First-principles data

When Mg2Mn3ScS8 (C2/m) is calculated with DFT (r2SCAN) (remark: has imaginary modes; may be too low, without LO-TO splitting), the phonon cutoff frequency is 382 cm⁻¹.
When conduction electrons in rhombohedral β-copper(I) thiocyanate is calculated with HSE06 + SOC, the S at carrier concentration 1e+18 cm⁻³ and T = 900 K is -820 μV K⁻¹, the S at carrier concentration 1e+19 cm⁻³ and T = 900 K is -621 μV K⁻¹, the S at carrier concentration 1e+20 cm⁻³ and T = 900 K is -423 μV K⁻¹ and the S at carrier concentration 1e+21 cm⁻³ and T = 900 K is -227 μV K⁻¹.
When Sr4Fe2WMoO12 (P-1) is calculated with r2SCAN+U and PBEsol+U, the highest polar LO phonon frequency is 752 cm⁻¹.
We ran r2SCAN + SOC on monoclinic Zn2K2TeO6 (C2/m) and found that its energy separation of the spin-split valence bands is 0.00 meV, its spin-splitting coefficient αVB is 0.00 eV Å, its energy separation of the spin-split conduction bands is 0.00 meV and its CB spin-splitting coefficient α is 0.00 eV Å.
When monoclinic Al2Si2O7 (C2/m) is calculated with DFT (r2SCAN), the mh at 6° to the (100) plane normal is 2.2 m0, the hole effective mass along [010] is 7.8 m0 and the mh at 6° to [001] is 8.3 m0.
We ran DFT (r2SCAN) on RbSb2(PO4)(SO4)2 (P-1) and found that its shear modulus is 16.5 GPa, its tensile modulus is 41.5 GPa, its Poisson's ratio is 0.26, its ρ is 3.86 g/cm³, its bulk modulus −V(∂P/∂V) is 26.4 GPa and its universal anisotropy is 1.4.
We ran r2SCAN shifted to the HSE06 gap on triclinic CuFr4Si2O7 (P-1) and found that its photon energy at which the direct absorption coefficient reaches 1 μm⁻¹ is 3.76 eV, its calculated excess of the optical onset over the energy gap is 0.05 eV, its photon energy at which the direct absorption coefficient reaches 10 μm⁻¹ is 5.03 eV, its direct-transition absorption coefficient α(589 nm) is 0.00 per μm and its ideal solar cell efficiency for a 0.5 μm thick absorber with direct absorption only is 0.1 %.
When Li4FeGeO6 (C2) is calculated with r2SCAN+U shifted to the HSE06 gap, the refractive index at 589 nm at 43° to the c axis is 1.74, the refractive index for 589 nm light polarised parallel to the b-axis is 2.02 and the refractive index n at 25° from [100] (λ = 589 nm) is 2.42.
When tetragonal AlRh5Zr2B2 (P4/mbm) is calculated with DFT (r2SCAN), the interband contribution to ε2 at 0.5 eV is 26, the interband contribution to ε2 at 0.75 eV is 28, the interband contribution to ε2 at 1 eV is 22, the interband contribution to ε2 at 1.25 eV is 22, the interband contribution to ε2 at 1.5 eV is 26 and the interband contribution to ε2 at 2 eV is 21.
When hexagonal SnAuLa3S7 (P63) is calculated with DFT (r2SCAN), the square of the largest thickness-shear coupling factor k is 8.0 %, the maximum clamped-film piezoelectric constant e31,f is 0.91 C m⁻² and the largest energy harvesting figure of merit e31,f²/ε is 4.7 GPa.
When monoclinic V2TiC2N (C2) is calculated with PET-OMAD-S (machine-learned potential), the largest normal-mode wavenumber at the simulation cell's Brillouin-zone center is 709.5 cm⁻¹ and the mixing enthalpy with respect to Immm Ti3C2N and Immm V3C2N is 11.40 meV per atom.
When trigonal Cu2PbK3F9 (P-3m1) is calculated with DFT (r2SCAN), the saturation magnetic polarisation Js is 0.10 T and the spin polarisation at the Fermi level is -100 %.
When TlErMgBr6 (P-31c) is calculated with r2SCAN+rVV10 shifted to the HSE06 gap (remark: 4f levels left out), the photon energy at which the direct absorption coefficient reaches 1 μm⁻¹ is 4.91 eV, the calculated excess of the optical onset over the energy gap is 0.31 eV, the photon energy at which the direct absorption coefficient reaches 10 μm⁻¹ is 5.07 eV, the direct-transition absorption coefficient α(589 nm) is 0.00 per μm and the ideal solar cell efficiency for a 0.5 μm thick absorber with direct absorption only is 0.0 %.
As measured, Y3Ga5O12 (Ia-3d) has an electronic permittivity of 3.72 (garnet). When Y3Ga5O12 (Ia-3d) is calculated with PBE+D3, the ε∞ is 4.16.
When Li2PbBr4 (C2/m) is calculated with DFT (r2SCAN), the effective mass of electrons is 0.51 m0.
When monoclinic USr2Rb2O6 (C2/m) is calculated with DFT (r2SCAN), the absolute value of eQV_zz/h at the strontium nucleus is 66.6 MHz, the highest Sr NQR frequency is 11.1 MHz, the Vzz at the U nucleus is 35.8 ×10²¹ V/m² and the EFG asymmetry parameter η at the U site is 0.34.
We ran r2SCAN+DMFT at 600 K with a fixed double counting on hexagonal Sn4Ga2Mn6Tm (P6/mmm) and found that its relative resistivity variation (assumed scattering rate 1/τ → 0.1/τ) is 2 %, its DMFT-calculated S²/ρ in the PM phase at 600 K is 0.0 μW/(cm K²) and its paramagnetic DMFT electronic thermal conductivity at 600 K is 6.4 W m⁻¹ K⁻¹.
We ran hybrid DFT (HSE06) on triclinic C32H28Cl4CuN6O2 (P-1) and found that its largest magnitude of the magnetisation integrated over one Cu-centred atomic sphere is 0.68 Bohr magnetons.
When cubic UGe3 (Pm-3m) is calculated with mBEEF, the density of electronic states g(E) within roughly 0.2 eV on either side of the Fermi level is 0.989 states/eV per atom and the Fermi velocity averaged over the Fermi surface is 3.185 10⁵ m/s.
When tetragonal In4MnZnSe8 (P-4) is calculated with r2SCAN+rVV10, the shear modulus is 18.2 GPa, the tensile modulus is 46.7 GPa, the Poisson's ratio is 0.28, the ρ is 5.28 g/cm³, the bulk modulus −V(∂P/∂V) is 36.1 GPa and the universal anisotropy is 1.2.
We ran r2SCAN+rVV10 on tetragonal Tl4TeBr2 (I-42d) and found that its 6s orbital population per Tl atom (occupied states) is 1.9, its Tl 6s-band center vs. VBM (occupied states) is -4.72 eV, its 6p orbital population per Tl atom (occupied states) is 1.0, its 5s orbital population per Te atom (occupied states) is 1.7, its Te 5s-band center vs. VBM (occupied states) is -10.05 eV and its 5p orbital population per Te atom (occupied states) is 4.4.
We ran r2SCAN+DMFT at 600 K with U = 3.7 eV on Ruddlesden-Popper Mo2Sr3O7 (u: 3.7, double counting: following, bands: r2scan, kelvin: 600) and found that its share of the density of states projected onto magnetic ions at the poorer gap edge in dynamical mean-field theory (0 if there is no gap or a wide band sets it) is 0.00 %.
We ran r2SCAN+rVV10 on CaSnS3 (P21/c) and found that its 5s orbital population per Sn atom (occupied states) is 1.2, its Sn 5s-band center vs. VBM (occupied states) is -8.27 eV, its 5p orbital population per Sn atom (occupied states) is 2.0, its 3p orbital population per S atom (occupied states) is 4.9 and its S 3p-band center vs. VBM (occupied states) is -1.96 eV.
When the (100) quadruple perovskite Fe4Cu3ErO12 surface (terminated by half a layer of Fe, with 2 O beneath, from the bulk band edges) is calculated with hybrid DFT (HSE06) (remark: 4f levels left out), the E_vac − E_CBM is 5.34 eV.